orthorhombic Hf-Rh-Al compound HfRhAl [Pnma] by r2SCAN → energy above hull 0.0 meV/atom, cohesive energy 6.04 eV/atom, states at Fermi level 0.47 per eV per atom, unenhanced Sommerfeld coefficient 3.30 mJ/(mol K²), density 10.14 g/cm³, formation energy with spin-orbit coupling -0.914 eV/atom
orthorhombic Ba-Ag-Zn compound Ba3Ag8Zn3 [Immm] by r2SCAN → energy above hull 65 meV/atom, cohesive energy 2.57 eV/atom, states at Fermi level 0.38 per eV per atom, unenhanced Sommerfeld coefficient 12.7 mJ/(mol K²), density 7.34 g/cm³
monoclinic ordered CuSiAs0.5P1.5 [C2] by r2SCAN → energy above hull 67 meV/atom, cohesive energy 3.91 eV/atom, states at Fermi level 0.52 per eV per atom, unenhanced Sommerfeld coefficient 4.92 mJ/(mol K²), density 3.99 g/cm³
tetragonal Sc2CoGaSe (scandium cobalt gallium selenide) [P4/nmm] by r2SCAN → energy above hull 18 meV/atom, cohesive energy 4.66 eV/atom, states at Fermi level 0.45 per eV per atom, unenhanced Sommerfeld coefficient 5.25 mJ/(mol K²), density 5.47 g/cm³
GdTiO3 [Pnma], (001) surface, 5.3 Å film by PBEsol+DMFT → electronic heat capacity coefficient γ 11.775 mJ/(mol K²)
CsCl-type RhAl by PBEsol → mean linear thermal expansion coefficient at 300 K 8.605 10⁻⁶/K, mean Grüneisen parameter at 300 K 1.943, heat capacity at constant pressure at 300 K 45.42 J/(mol K), entropy at 298.15 K 50.14 J/(mol K)
NiCu2Zn [P4/mmm] by PBEsol → lowest optical phonon at the zone centre (negative if imaginary) 168.6 cm⁻¹, mean linear thermal expansion coefficient at 300 K 13.53 10⁻⁶/K, mean Grüneisen parameter at 300 K 1.999, heat capacity at constant pressure at 300 K 96.52 J/(mol K), entropy at 298.15 K 122.96 J/(mol K)
NiPt [R-3m], +2.25% biaxial strain in the (10-10) plane by PBEsol+DMFT → electronic heat capacity coefficient γ 26.08 mJ/(mol K²); vs experiment: unstrained Pt0.5Ni0.5 (alloy, disordered fcc, Fm-3m): Sommerfeld coefficient 12.81 mJ/(mol K²) (polycrystal, disordered, low-temperature specific heat)
monoclinic Y-Au-Sn compound YAu2Sn2 [P2_1/m] by r2SCAN → energy above hull 113 meV/atom, cohesive energy 4.01 eV/atom, states at Fermi level 0.28 per eV per atom, unenhanced Sommerfeld coefficient 3.35 mJ/(mol K²), density 9.86 g/cm³, formation energy with spin-orbit coupling -0.527 eV/atom
HfZr2Pd4As4 [Pm] by r2SCAN → energy above hull 0.0 meV/atom, cohesive energy 5.05 eV/atom, states at Fermi level 0.10 per eV per atom, unenhanced Sommerfeld coefficient 2.5 mJ/(mol K²), density 9.03 g/cm³, formation energy with spin-orbit coupling -0.904 eV/atom
Ba2PtBi3 [Fmmm] by r2SCAN+rVV10 → energy above hull 98 meV/atom, cohesive energy 3.81 eV/atom, states at Fermi level 0.51 per eV per atom, unenhanced Sommerfeld coefficient 7.20 mJ/(mol K²), density 8.58 g/cm³, formation energy with spin-orbit coupling -0.757 eV/atom
orthorhombic TiTa4B6 (titanium tantalum boride) [Cmmm] by r2SCAN → energy above hull 12 meV/atom, cohesive energy 7.63 eV/atom, states at Fermi level 0.18 per eV per atom, unenhanced Sommerfeld coefficient 4.7 mJ/(mol K²), density 12.02 g/cm³, formation energy with spin-orbit coupling -0.939 eV/atom